With r2SCAN, we obtain for monoclinic Na2MgGeO4 (Pc) a position of the strongest Raman peak of 772 cm^-1, a Raman scattering efficiency of the strongest peak above 50 cm⁻¹ of 39.2 10⁻⁹ per cm and steradian, a total Raman scattering efficiency above 50 cm⁻¹ (excluding LO modes) of 100.5 10⁻⁹ per cm and steradian, an area of the strongest Raman peak normalized to the total area above 50 cm⁻¹ (LO phonons omitted) of 39 % and an ω_max(Γ) without LO-TO splitting of 788 cm^-1. With r2SCAN, we obtain for monoclinic CsV2SbO8 (P21/c) an electron effective mass for density of states calculations of 5.75 m₀, a lightest principal electron mass of 1.34 m₀, an energy of the next band above the CBM at the same k-point, relative to the CBM of 0.01 eV, a DOS effective mass md* for holes of 8.46 m₀, a hole effective mass in the lightest direction of 2.45 m₀ and an energy separation between the highest and second-highest valence bands at the VBM k-point of 0.02 eV. With r2SCAN, we obtain for trigonal YTiTaO6 (P312) a mean atomic volume of 12 A^3/atom. With PET-OMat-S (machine-learned potential), we obtain for rocksalt ScN (Fm-3m) a formation enthalpy of -2.0 eV per atom. In experiments on it, the formation enthalpy is -284.5 kJ/mol (single crystal, 298 K). With HSE06, we obtain for monoclinic SbClF2 (P21/m) a computed min. direct gap of 5.25 eV. With revPBE, we obtain for orthorhombic LaAu (010) (Cmcm) (22.7 Å thick film) an electron work function of 1.7 eV. Calculations on cubic Nb6ZnTe (Pm-3) with r2SCAN yield a density ρ of 8.78 g/cc, an energy relative to competing phases of 45 meV/atom, an atomization energy per atom of 5.42 eV per atom and a density of states at the Fermi level of 1.15 per eV per atom. Calculations on tetragonal CsAgMoS4 (I-4) with r2SCAN+rVV10 yield a computed bandgap of 1.7 eV. Calculations on tetragonal Cr5B3 (I4/mcm) (uniaxially strained by -1.2% along [001]) with PET-OMAD-S (machine-learned potential) yield a strain energy of 1.672 meV/atom and a uniaxial stress σ (positive in tension) of -4.925 GPa. With r2SCAN, we obtain for monoclinic KCr5Te6Se2 (C2/m) a computed bandgap of 0.1 eV. Calculations on tetragonal KRh2Sb2 (I4/mmm) with r2SCAN+rVV10 yield a density ρ of 6.60 g/cc, an energy relative to competing phases of -19 meV/atom, an atomization energy per atom of 4.16 eV per atom and a density of states at the Fermi level of 0.34 per eV per atom. With PBEsol, we obtain for tetragonal InBN2 (P-4m2) (-1% (001) biaxial strain) a compression modulus of 231 GPa.